Calculated properties

[r2SCAN with spin–orbit coupling] tetragonal Ni-Pd-Zn compound Ni₃Pd₁₂Zn [No. 123]: magnetization due to electron spin = 0.33 T
[r2SCAN with spin–orbit coupling] tetragonal Mn-Co-Ni compound Mn₆CoNi [No. 123]: magnetization due to electron spin = 0.80 T